First-principles data

r2SCAN+D3(BJ) gives Mg2SO4 (P2/c) a volume per atom of 14.9 Å³ per atom. r2SCAN+rVV10 shifted to the HSE06 gap predicts that orthorhombic CsBiHgTe3 (Cmcm) has a computed offset of the absorption onset above the band gap of 0.40 eV, an absorption threshold for vertical transitions at α = 10 μm⁻¹ of 1.75 eV and a limiting efficiency of a 0.5-micrometre-thick solar cell based on the direct absorption spectrum of 21.6 %. r2SCAN + spin-orbit coupling predicts that holes in the valence band of rhombohedral Ag3AsO4 (R3c) (remark: The undoped crystal's own electrons and holes change the coefficient by 10 μV/K or more up to 10¹⁸ per cm³ at 300 K, up to 10²⁰ at 600 K and up to 10²⁰ at 900 K, and the second set's often at heavier doping and lower temperature too. Those values, of which some even have their sign reversed, hang on the gap, and on giving electrons and holes the same relaxation time. r2SCAN usually makes a gap too narrow. HSE06 gives these bands a gap of 1.40 eV) has an absolute Seebeck coefficient S(T = 300 K) at doping level N = 1e+18 cm⁻³ of 691 μV K⁻¹, an absolute Seebeck coefficient S(T = 300 K) at doping level N = 1e+19 cm⁻³ of 506 μV K⁻¹, an absolute Seebeck coefficient S(T = 300 K) at doping level N = 1e+20 cm⁻³ of 310 μV K⁻¹ and an absolute Seebeck coefficient S(T = 300 K) at doping level N = 1e+21 cm⁻³ of 127 μV K⁻¹. r2SCAN+rVV10 predicts that monoclinic C6H5O3N (P2_1/m) has an E_hull of 335 meV atom⁻¹, a cohesive energy Ec of 5.06 eV per atom and a theoretical density of 1.63 g/cm³. DFT (r2SCAN) predicts that the (110) surface of Ba3Nb16O23 (Cmmm) (ending in O over NbO) has a work function of 4.10 eV. DFT (r2SCAN) gives rhombohedral BaMo6Se8 (R-3) an optical absorption per unit volume of a small spherical particle in water between 400 and 700 nm of 5.6 μm²/μm³ and an optical absorption per unit volume of a small spherical particle in water between 700 and 1350 nm of 2.2 μm²/μm³. r2SCAN+rVV10 predicts that rhombohedral SbAsTeSe2 (R3m) has a number of electrons in occupied 5s states per Sb atom of 1.9, a VBM-referenced center of mass of the occupied Sb 5s partial DOS of -8.71 eV, a number of electrons in occupied 5p states per Sb atom of 2.5, a number of electrons in occupied 4s states per As atom of 1.9, a VBM-referenced center of mass of the occupied As 4s partial DOS of -10.76 eV and a number of electrons in occupied 4p states per As atom of 2.9. DFT (r2SCAN) gives orthorhombic ordered BaZn2Al0.5Ga0.5Sn (Amm2) (remark: doubtful) a DOS within ~0.2 eV of EF of 0.369 states/eV per atom. DFT (r2SCAN) predicts that monoclinic Ag5IF4 (C2/m) has an average Bader volume per Ag atom of 17.5 Å3, an average Bader volume per I atom of 29.5 Å3 and an average Bader volume per F atom of 12.1 Å3. PET-OMAD-S (machine-learned potential) gives monoclinic ordered CdGeAs0.75P1.25 (Cm) a shear modulus (VRH average) of 18.08 GPa, a Young's modulus (Voigt–Reuss–Hill average) of 49.25 GPa, a maximum phonon frequency at Γ (simulation cell) of 373.6 1/cm, a mixing enthalpy with respect to Cm CdGeP2 and Cm CdGeAs2 of -8.392 meV atom⁻¹, a Poisson's ratio (Voigt–Reuss–Hill average) of 0.362 and an aggregate compressional wave velocity VP of 4.140 km/s. PET-OMat-S (machine-learned potential) predicts that orthorhombic ZrCoGa2 (Cmcm) has a min. optical phonon freq. at Γ (imag. as negative) of 95.83 1/cm. r2SCAN with HSE06 band edges gives O on Cl's site in CuAlCl4 (P-42c) (in the growth that favours it most) a charge-state +1 formation energy (EF at the VB maximum) of 1.78 eV, a charge-state 0 formation energy (EF at the VB maximum) of 2.20 eV and a charge-state -1 formation energy (EF at the VB maximum) of 4.03 eV.